Calculated properties

TiNb4N5 (C2/m) (at 12 GPa) was studied in DFT-r2SCAN, where its longest Ti–neighbour distance in the first coordination sphere equals 2.092 Å and its relative volume change equals -3.637 %.